Calculated properties

Within r2SCAN, a-Co82P18 (remark: a learned potential made the glass; this method failed its lab check) is found to have a κ_lat at T = 300 K of 0.90 W/m-K.
Within r2SCAN, non-crystalline N17Ni83 (remark: a learned potential made the glass; some cells are partly ordered; this method failed its lab check) is found to have a κ_lat at T = 300 K of 0.78 W/m-K.